Simulation summary

With LDA, we obtain for GaPtW<sub>6</sub> in Pm-3 a cell volume V of 120.2 Å³ and a number of formula units Z of 1.